According to r2SCAN, TiV2S4 (C2/m) has a ρλ product along the least favorable axis of 394 ×10⁻¹⁶ Ω m².
At the r2SCAN level, Al₄Ga₃Ba (P4/mmm) shows a ρλ product along the least favorable axis of 63.9 ×10⁻¹⁶ Ω m².
According to r2SCAN, Sn₂PdMg₄ (Cmmm) has a ρλ product along the least favorable axis of 19.1 ×10⁻¹⁶ Ω m².
At the r2SCAN level, ZnCuNiV (P4mm) shows a ρλ product along the least favorable axis of 12.6 ×10⁻¹⁶ Ω m².
According to r2SCAN+rVV10, Cu₃PTe₄ (Pmn2₁) has a ρλ product along the least favorable axis of 218 ×10⁻¹⁶ Ω m².
At the r2SCAN level, SnRhPr (P6̄2m) shows a ρλ product along the least favorable axis of 24.4 ×10⁻¹⁶ Ω m².
At the r2SCAN level, La2Pd3GaSn4 (P-4m2) shows a ρλ product along the least favorable axis of 44.7 ×10⁻¹⁶ Ω m².
According to r2SCAN, In₂Nb₄CN (P3̄m1) has a ρλ product along the least favorable axis of 30.7 ×10⁻¹⁶ Ω m².